Computed values

NbMoSeTe3 in P-6m2 by r²SCAN+rVV10 → volume of the conventional unit cell (12 atoms) 301.6 Å³
Mg14CrBi in Amm2 by r2SCAN → cell volume (32 atoms) 719.4 Å³
LiSr4B3N6 in Im-3m by r²SCAN+rVV10 → conventional cell volume (Z = 2) 408.0 Å³
MnPtNi6 in P4/mmm by PBEsol → unit-cell volume (8 atoms) 89.83 Å³, volume per atom 11.23 Å³